[r²SCAN+rVV10 with HSE06 band edges] Mg3HgTe4 in P-43m, Te vacancy, in the growth that favours it most (remark: further charges may be stable): defect formation energy of the +2 charge state for E_F at the valence band edge = 0.49 eV, defect formation energy of the 0 charge state for E_F at the valence band edge = 2.32 eV
[r²SCAN+rVV10 with HSE06 band edges] monoclinic ordered ZnTe0.5Se0.5 in #8, tellurium-site nitrogen (NTe), site 2a at 0.43 0 0.8, in the growth that favours it most: defect formation energy of the 0 charge state for E_F at the valence band edge = 2.60 eV, defect formation energy of the -1 charge state for E_F at the valence band edge = 2.65 eV
[r²SCAN with HSE06 band edges] monoclinic ordered ZnSnAs0.5P1.5 in #5, zinc-site neodymium (NdZn), in the growth that favours it most: defect formation energy of the +1 charge state for E_F at the valence band edge = 1.66 eV, defect formation energy of the 0 charge state for E_F at the valence band edge = 3.04 eV, defect formation energy of the -1 charge state for E_F at the valence band edge = 4.74 eV
[r²SCAN with HSE06 band edges] tetragonal Sc2TeO6 in #136, oxygen monovacancy (VO), site 4f at 0.29 0.29 0, in the growth that favours it most (remark: further charges may be stable): defect formation energy of the +2 charge state for E_F at the valence band edge = -1.36 eV, defect formation energy of the +1 charge state for E_F at the valence band edge = 0.46 eV, defect formation energy of the 0 charge state for E_F at the valence band edge = 2.28 eV
[r²SCAN+rVV10 with HSE06 band edges] monoclinic C9H7NO4Zn in #15, oxygen-site chlorine (ClO), site 8f at 0.06 0.1 0.57, in equilibrium with the phases into which the crystal would decompose (remark: further charges may be stable): defect formation energy of the +1 charge state for E_F at the valence band edge = 0.34 eV, defect formation energy of the 0 charge state for E_F at the valence band edge = 3.17 eV, defect formation energy of the -1 charge state for E_F at the valence band edge = 8.55 eV
[r²SCAN+rVV10 with HSE06 band edges] trigonal ordered Mg0.5Cd0.5Se in #156, cadmium on the selenium site (CdSe), site 1a at 0 0 0.63, in the growth that favours it most: defect formation energy of the +2 charge state for E_F at the valence band edge = -0.76 eV, defect formation energy of the +1 charge state for E_F at the valence band edge = 0.80 eV, defect formation energy of the 0 charge state for E_F at the valence band edge = 2.52 eV, defect formation energy of the -1 charge state for E_F at the valence band edge = 5.22 eV, defect formation energy of the -2 charge state for E_F at the valence band edge = 8.05 eV
[r²SCAN with HSE06 band edges] hexagonal ZnSe, zinc-site copper (CuZn), in the growth that favours it most (remark: further charges may be stable): defect formation energy of the 0 charge state for E_F at the valence band edge = 0.26 eV, defect formation energy of the -1 charge state for E_F at the valence band edge = 1.36 eV
[r²SCAN with HSE06 band edges] monoclinic Zn2WO4 in #15, oxygen-site nitrogen (NO), site 8f at 0.15 0.29 0.68, in the growth that favours it most: defect formation energy of the 0 charge state for E_F at the valence band edge = 1.28 eV, defect formation energy of the -1 charge state for E_F at the valence band edge = 1.30 eV
[r²SCAN+rVV10 with HSE06 band edges] β-PbO, interstitial lead (Pb_i), in the growth that favours it most (remark: further charges may be stable): defect formation energy of the +4 charge state for E_F at the valence band edge = -1.42 eV, defect formation energy of the +3 charge state for E_F at the valence band edge = -0.94 eV, defect formation energy of the +2 charge state for E_F at the valence band edge = -0.35 eV, defect formation energy of the +1 charge state for E_F at the valence band edge = 1.71 eV, defect formation energy of the 0 charge state for E_F at the valence band edge = 3.85 eV
[r²SCAN+rVV10 with HSE06 band edges] MgBeSn2As4 in I-4, Mg on Sn's site, site 2d at 0 0.5 0.75, in the growth that favours it most (remark: further charges may be stable): defect formation energy of the -1 charge state for E_F at the valence band edge = 2.09 eV, defect formation energy of the -2 charge state for E_F at the valence band edge = 2.28 eV
[r²SCAN+rVV10 with HSE06 band edges] tetragonal In2GeSe in #122, interstitial selenium (Se_i), in the growth that favours it most (remark: further charges may be stable): defect formation energy of the 0 charge state for E_F at the valence band edge = 2.04 eV
[r²SCAN with HSE06 band edges] LiAg2PS4 in I-42m, Cl on S's site, in the growth that favours it most: defect formation energy of the +1 charge state for E_F at the valence band edge = 0.58 eV, defect formation energy of the 0 charge state for E_F at the valence band edge = 1.62 eV, defect formation energy of the -1 charge state for E_F at the valence band edge = 2.87 eV
[r²SCAN with HSE06 band edges] zircon-type CaCrO4, calcium-site manganese (MnCa), in the growth that favours it most: defect formation energy of the +1 charge state for E_F at the valence band edge = -0.39 eV, defect formation energy of the 0 charge state for E_F at the valence band edge = 1.44 eV
[r²SCAN with HSE06 band edges] La4Si2O7S3 in I41/amd, Al on Si's site, in the growth that favours it most (remark: further charges may be stable): defect formation energy of the -1 charge state for E_F at the valence band edge = 1.29 eV
[r²SCAN with HSE06 band edges] ZnAs2 in P43212, Se on As's site, site 8b at 0.0 0.98 0.87, in the growth that favours it most: defect formation energy of the +1 charge state for E_F at the valence band edge = 0.45 eV, defect formation energy of the 0 charge state for E_F at the valence band edge = 1.64 eV
[r²SCAN+rVV10 with HSE06 band edges] CaAl2Si2-type BaMg2As2 in #164, arsenic-site carbon (CAs), in the growth that favours it most: defect formation energy of the +3 charge state for E_F at the valence band edge = 3.56 eV, defect formation energy of the +2 charge state for E_F at the valence band edge = 3.57 eV, defect formation energy of the +1 charge state for E_F at the valence band edge = 2.65 eV, defect formation energy of the 0 charge state for E_F at the valence band edge = 2.64 eV, defect formation energy of the -1 charge state for E_F at the valence band edge = 3.19 eV